With HSE06, we obtain for Ti2V2C3(010) surface (C2/m) (6.0 Å film) a N(E) within ~0.2 eV of EF of 0.271 states/eV per atom, a spin polarisation near the Fermi level of 34.30 % and a maximum atom-resolved spin moment of 1.300 μB.

With r2SCAN, we obtain for CaYAgGe (F-43m) an average volume per atom of 23.4 Å3/atom.

Calculations on La6RuIr (R-3) with r2SCAN yield a spectral reflectance R(λ) at 450 nm of 50 %, a spectral reflectance R(λ) at 550 nm of 53 %, a spectral reflectance R(λ) at 633 nm of 57 % and a spectral reflectance R(λ) at 650 nm of 58 %.

With r2SCAN+rVV10, we obtain for In4SnSe2S6 (R3m) a mass per unit volume of 4.89 g/cm^3, a decomposition energy (negative if stable) of 32 meV per atom and a cohesive energy per atom of 3.58 eV/atom.

With r2SCAN+rVV10, we obtain for Fr2KLaBr6 (Fm-3m) an E_above_hull of 38 meV per atom, a mass per unit volume of 4.31 g/cm^3 and a SOC-corrected formation energy of -2.100 eV/atom.

Calculations on Ag2AuSbS4 (Pmn21) with r2SCAN shifted to the HSE06 gap yield an index of refraction along a at a wavelength of 589 nm of 2.56, a refractive index for 589 nm light polarised parallel to the b-axis of 3.36 and a n (E ∥ c, λ = 589 nm) of 3.50.

With r2SCAN, we obtain for rock-salt BaO (Fm-3m) a one-dimensional root-mean-square displacement of oxygen at 0 K of 7.2 pm, a one-dimensional root-mean-square displacement of oxygen at 300 K of 11.8 pm, a one-dimensional root-mean-square displacement of barium at 0 K of 3.9 pm and a one-dimensional root-mean-square displacement of barium at 300 K of 9.9 pm.

With HSE06, we obtain for Ag3AlGa2O6 (C2/m) (remark: doubtful: it includes the strain energy of another functional's geometry) a ΔH_mix relative to AgAlO2 (R-3m) and AgGaO2 (R-3m) of 4.367 meV per atom.

With r2SCAN+U, we obtain for Mg2MnTaO6 (P21/m) an E_above_hull of 103 meV per atom, a mass per unit volume of 6.07 g/cm^3 and a SOC-corrected formation energy of -2.792 eV/atom.

With r2SCAN, we obtain for Ca2Rh4AlSi3 (P-4m2) an average volume per atom of 16.8 Å3/atom.

Calculations on La2Mg4NiCu (Amm2) with r2SCAN yield a number of electrons in occupied 5d states per La atom of 2.9, a DOS-weighted average of E − EF over occupied La 5d states of -1.69 eV, a number of electrons in occupied 4f states per La atom of 0.2, a DOS-weighted average of E − EF over occupied La 4f states of -1.19 eV, a number of electrons in occupied 3d states per Ni atom of 9.0 and a DOS-weighted average of E − EF over occupied Ni 3d states of -1.67 eV.

With r2SCAN+rVV10, we obtain for the Bi(0001)–GaPO4(01−12) interface an interlayer distance at the interface of 2.07 Å.

Calculations on Na2GdCl5 (Pnma) with r2SCAN yield a mean on-site interatomic force constant (IFC) for Na of 16 N/m, a mean on-site interatomic force constant (IFC) for Gd of 156 N/m and a mean on-site interatomic force constant (IFC) for Cl of 59 N/m.

With vdW-DF2, we obtain for BaTa2O6 (C2/m) (remark: doubtful) a harmonic mean of the directional hole effective masses of 1.500 mₑ.

With r2SCAN, we obtain for ZrFeGa (P-62m) an average volume per atom of 15.3 Å3/atom.

With LDA, we obtain for CaAgTeCl (R-3m) a lowest zone-center optical phonon frequency (negative if imaginary) of 35.63 cm⁻¹.